Calculated properties

- orthorhombic ZnRhSm in #62, (0 0 1)-oriented surface, outermost layer Sm, subsurface Rh: DFT-r2SCAN WF 2.88 eV
- orthorhombic Al3Ni2La5 in #63, (0 0 1)-oriented surface, outermost layer La3Al, subsurface Ni: DFT-r2SCAN WF 3.02 eV
- rhombohedral Sc2Th in #166, (0001)-oriented surface: DFT-r2SCAN WF 3.62 eV
- tetragonal NiRuMo2 in #139, (1 0 0)-oriented surface, 3.8 Å film: DFT-r2SCAN WF 4.33 eV